Computed values

formula, symmetry, theory, result
YPS4, I41/acd, r2SCAN meta-GGA, Y RMS displacement per axis at 0 K 0.043 angstrom; P RMS displacement per axis at 0 K 0.047 angstrom; S RMS displacement per axis at 0 K 0.056 angstrom
ZnMgSi2As4, I-4, r2SCAN meta-GGA, Mg RMS displacement per axis at 0 K 0.059 angstrom; Zn RMS displacement per axis at 0 K 0.049 angstrom; Si RMS displacement per axis at 0 K 0.049 angstrom; As RMS displacement per axis at 0 K 0.042 angstrom
BiFe2ScO6, R3, r2SCAN+U, Bi RMS displacement per axis at 0 K 0.032 angstrom; Fe RMS displacement per axis at 0 K 0.039 angstrom; Sc RMS displacement per axis at 0 K 0.042 angstrom; O RMS displacement per axis at 0 K 0.056 angstrom
NiZr2P, P21/m, r2SCAN meta-GGA, Zr RMS displacement per axis at 0 K 0.035 angstrom; Ni RMS displacement per axis at 0 K 0.041 angstrom; P RMS displacement per axis at 0 K 0.045 angstrom
AgRb2F5, P4/mmm, r2SCAN meta-GGA, Rb RMS displacement per axis at 0 K 0.058 angstrom; Ag RMS displacement per axis at 0 K 0.039 angstrom; F RMS displacement per axis at 0 K 0.077 angstrom
delafossite CuGaO2, R-3m, r2SCAN meta-GGA, Cu RMS displacement per axis at 0 K 0.047 angstrom; Ga RMS displacement per axis at 0 K 0.036 angstrom; O RMS displacement per axis at 0 K 0.050 angstrom
tremolite (Ca2Mg5Si8O24H2), -, r2SCAN meta-GGA, Ca RMS displacement per axis at 0 K 0.049 angstrom; Mg RMS displacement per axis at 0 K 0.049 angstrom; H RMS displacement per axis at 0 K 0.144 angstrom; Si RMS displacement per axis at 0 K 0.040 angstrom; O RMS displacement per axis at 0 K 0.055 angstrom
SnPb7Te8, Fm-3m, r2SCAN+rVV10, Pb RMS displacement per axis at 0 K 0.042 angstrom; Sn RMS displacement per axis at 0 K 0.050 angstrom; Te RMS displacement per axis at 0 K 0.042 angstrom